Computed values

Q: What does r2SCAN give for Sc2HfP2 [P4/mbm]?
A: The elastic constant (C11) is 230 GPa, the elastic constant (C12) is 54.4 GPa, the elastic constant (C13) is 65.5 GPa, the elastic constant (C33) is 199 GPa, the elastic constant (C44) is 76.9 GPa and the elastic constant (C66) is 91.6 GPa.

Task: estimate the r2SCAN+U result for Cs4Co3F10 [P-1].
Answer: elastic constant (C11) 62.9 GPa, elastic constant (C12) 26.2 GPa, elastic constant (C13) 25.2 GPa, elastic constant (C22) 59.9 GPa, elastic constant (C23) 27.1 GPa and elastic constant (C33) 60.0 GPa

Task: estimate the r2SCAN result for HfNbGeC [P-3m1].
Answer: elastic constant (C11) 294 GPa, elastic constant (C12) 116 GPa, elastic constant (C13) 132 GPa, elastic constant (C33) 304 GPa, elastic constant (C44) 146 GPa and elastic constant (C14) -1.1 GPa

Q: What does r2SCAN give for Cu3AsSe2S2 [C2]?
A: The elastic constant (C46) is -0.2 GPa.

Task: estimate the r2SCAN result for AgP2O6 [Cmcm].
Answer: elastic constant (C11) 178 GPa, elastic constant (C12) 90.0 GPa, elastic constant (C13) 17.4 GPa, elastic constant (C22) 128 GPa, elastic constant (C23) 35.8 GPa and elastic constant (C33) 206 GPa

Q: What does r2SCAN give for Ir3Te4Se2 [C2/m]?
A: The elastic constant (C44) is 56.1 GPa, the elastic constant (C55) is 68.6 GPa, the elastic constant (C66) is 52.3 GPa, the elastic constant (C15) is -18.0 GPa, the elastic constant (C25) is 6.1 GPa and the elastic constant (C35) is -5.7 GPa.

Q: What does r2SCAN+rVV10 give for C20H16MnN6O10 [P-1]?
A: The elastic constant (C11) is 20.0 GPa, the elastic constant (C12) is 15.0 GPa, the elastic constant (C13) is 12.6 GPa, the elastic constant (C22) is 53.6 GPa, the elastic constant (C23) is 14.4 GPa and the elastic constant (C33) is 56.0 GPa.

Task: estimate the r2SCAN result for Y2Pd5Au5 [C2/m].
Answer: elastic constant (C44) 48.8 GPa, elastic constant (C55) 49.6 GPa, elastic constant (C66) 61.4 GPa, elastic constant (C15) 2.1 GPa, elastic constant (C25) -4.6 GPa and elastic constant (C35) 0.9 GPa

Task: estimate the r2SCAN result for La8AuGa2 [C2/m].
Answer: elastic constant (C46) -0.1 GPa

Task: estimate the r2SCAN result for TaNbAu [P21/m].
Answer: elastic constant (C44) 79.4 GPa, elastic constant (C55) 61.4 GPa, elastic constant (C66) 46.1 GPa, elastic constant (C15) 0.3 GPa, elastic constant (C25) 16.5 GPa and elastic constant (C35) -17.6 GPa

Q: What does r2SCAN give for CaV2TeO8 [C2/m]?
A: The elastic constant (C44) is 47.5 GPa, the elastic constant (C55) is 36.4 GPa, the elastic constant (C66) is 21.2 GPa, the elastic constant (C15) is 13.4 GPa, the elastic constant (C25) is 7.4 GPa and the elastic constant (C35) is 4.0 GPa.

Task: estimate the r2SCAN+rVV10 result for C14H10N2O4PtS4 [P-1].
Answer: elastic constant (C24) 4.4 GPa, elastic constant (C25) -4.3 GPa, elastic constant (C26) 0.0 GPa, elastic constant (C34) 23.7 GPa, elastic constant (C35) -38.3 GPa and elastic constant (C36) -16.5 GPa

Task: estimate the r2SCAN result for CsCuZrS3 [Cmcm].
Answer: elastic constant (C11) 113 GPa, elastic constant (C12) 18.4 GPa, elastic constant (C13) 15.9 GPa, elastic constant (C22) 57.7 GPa, elastic constant (C23) 19.1 GPa and elastic constant (C33) 138 GPa

Task: estimate the r2SCAN result for Ta4Nb3Au2 [C2/m].
Answer: elastic constant (C44) 76.2 GPa, elastic constant (C55) 75.6 GPa, elastic constant (C66) 76.6 GPa, elastic constant (C15) -18.9 GPa, elastic constant (C25) 1.9 GPa and elastic constant (C35) 12.7 GPa

Task: estimate the r2SCAN result for CuV2O6 [P-1].
Answer: elastic constant (C24) 31.0 GPa, elastic constant (C25) 2.1 GPa, elastic constant (C26) 14.3 GPa, elastic constant (C34) 42.2 GPa, elastic constant (C35) -20.3 GPa and elastic constant (C36) -10.2 GPa

Q: What does r2SCAN+rVV10 give for Ag(C6H6N4)(PF6) [P-1]?
A: The elastic constant (C11) is 63.0 GPa, the elastic constant (C12) is 46.9 GPa, the elastic constant (C13) is 14.4 GPa, the elastic constant (C22) is 48.6 GPa, the elastic constant (C23) is 19.7 GPa and the elastic constant (C33) is 33.2 GPa.

Task: estimate the r2SCAN result for Sc2Se [Cmcm].
Answer: elastic constant (C44) 30.0 GPa, elastic constant (C55) 39.1 GPa and elastic constant (C66) 51.6 GPa

Q: What does r2SCAN give for NiIrSn2 [P-3m1]?
A: The elastic constant (C11) is 184 GPa, the elastic constant (C12) is 120 GPa, the elastic constant (C13) is 99.8 GPa, the elastic constant (C33) is 260 GPa, the elastic constant (C44) is 84.7 GPa and the elastic constant (C14) is 2.3 GPa.

Q: What does r2SCAN give for Al2GeSe [I-42d]?
A: The elastic constant (C11) is 93.1 GPa, the elastic constant (C12) is 49.4 GPa, the elastic constant (C13) is 45.7 GPa, the elastic constant (C33) is 99.7 GPa, the elastic constant (C44) is 45.2 GPa and the elastic constant (C66) is 48.6 GPa.

Q: What does r2SCAN give for CsUVO6 [P21/c]?
A: The elastic constant (C44) is 40.0 GPa, the elastic constant (C55) is 16.5 GPa, the elastic constant (C66) is 15.7 GPa, the elastic constant (C15) is -3.1 GPa, the elastic constant (C25) is -10.7 GPa and the elastic constant (C35) is -19.2 GPa.

Q: What does r2SCAN give for SrIn(PO4)2 [C2/m]?
A: The elastic constant (C11) is 79.0 GPa, the elastic constant (C12) is 32.7 GPa, the elastic constant (C13) is 31.9 GPa, the elastic constant (C22) is 161 GPa, the elastic constant (C23) is 67.5 GPa and the elastic constant (C33) is 115 GPa.

Task: estimate the r2SCAN result for Sc2TiIr3 [Cmmm] (remark: elastically unstable).
Answer: elastic constant (C44) 78.4 GPa, elastic constant (C55) 81.6 GPa and elastic constant (C66) -62.8 GPa

Task: estimate the r2SCAN result for K2Mg2Si2O7 [P-31m].
Answer: elastic constant (C11) 230 GPa, elastic constant (C12) 69.9 GPa, elastic constant (C13) 49.5 GPa, elastic constant (C33) 309 GPa, elastic constant (C44) 70.6 GPa and elastic constant (C15) 17.2 GPa

Task: estimate the r2SCAN result for Li2AuIn [F-43m].
Answer: elastic constant (C11) 72.9 GPa, elastic constant (C12) 56.3 GPa and elastic constant (C44) 42.5 GPa